Simulation summary

According to DFT-r2SCAN, YAu2S4O16 [C2/m] has a density-of-states mass of conduction electrons of 9.4 m₀, an effective density of states for electrons at room temperature of 7.3e+20 per cm³, an energy separation to the next conduction band of the same spin of 0.19 eV, a ΔE from CBM to opposite-spin CBM of 0.00 eV, a valence-band hole effective mass of 5.1 m₀ and a valence-band density-of-states effective mass of 3.3 m₀. At the DFT-r2SCAN level, KInB2F8 [P-3] shows a density-of-states mass of conduction electrons of 0.90 m₀, an effective density of states for electrons at room temperature of 2.1e+19 per cm³, an energy of the next conduction band above the lowest one of 1.01 eV, a valence-band hole effective mass of 6.2 m₀, a valence-band density-of-states effective mass of 12 m₀ and a 300 K effective density of valence-band states NV of 1.1e+21 per cm³.